Crystal, Symmetry, Functional, Reflectivity at 450 nm [%], Reflectivity at 550 nm [%], Reflectivity at 633 nm [%], Reflectivity at 650 nm [%]
Nb3V2Mo3 intermetallic, "Immm, No. 71", r²SCAN, 56, 60, 63, 63
actinium rhodium chloride Ac2RhCl, "R-3m, No. 166", r2SCAN+rVV10, 32, 30, 34, 36
LaScNi2Al4 intermetallic, "Amm2, No. 38", r²SCAN, 51, 53, 55, 55
lanthanum cobalt boride LaCo2B6, "Immm, No. 71", r²SCAN, 39, 45, 50, 51
Au2NiAl intermetallic, "P4/mmm, No. 123", r²SCAN, 59, 58, 49, 49
Sc2Ag3Zn4 intermetallic, "P-3m1, No. 164", r²SCAN, 44, 54, 57, 59
PrNi5, P6/mmm, r²SCAN, 59, 63, 64, 64
ZrFeGa intermetallic, "Imma, No. 74", r²SCAN, 48, 51, 54, 54
Ti2WZn intermetallic, "P4/mmm, No. 123", r²SCAN, 56, 50, 52, 52
barium zinc arsenide BaZnAs2, "I4/mmm, No. 139", r2SCAN+rVV10, 31, 23, 20, 21
MoRu3Ga2 intermetallic, "P4/mmm, No. 123", r²SCAN, 55, 55, 53, 53
In3AgAs2Te2, "P-4m2, No. 115", r2SCAN+rVV10, 34, 37, 35, 35
Ta3NbFe2, P4/mmm, r²SCAN, 54, 54, 59, 60
Y2RuPt3Al4 intermetallic, "P-4m2, No. 115", r²SCAN, 56, 56, 56, 56
palladium platinum antimonide PdPt3Sb8, "R-3, No. 148", r²SCAN, 60, 59, 58, 58
FePd5Cu4 intermetallic, "P4/mmm, No. 123", r²SCAN, 57, 61, 66, 67
calcium nickel arsenide Ca3Ni4As4, "Immm, No. 71", r²SCAN, 41, 43, 51, 51
Nb2Mo8Ga, C2/m, r²SCAN, 58, 62, 64, 64
SrPt2P, P6222, r²SCAN, 43, 48, 50, 49
SrMg8Ag4 intermetallic, "I4/mmm, No. 139", r²SCAN, 68, 76, 81, 82
CaAg5Zn2 intermetallic, "Immm, No. 71", r²SCAN, 78, 83, 85, 85
LiHoSn, P63mc, r²SCAN, 39, 49, 54, 54
scandium titanium tungsten carbide ScTiW2C3, "Cm, No. 8", r²SCAN, 47, 50, 49, 48
Y4SnTe2Se, P2/m, r2SCAN+rVV10, 32, 32, 31, 31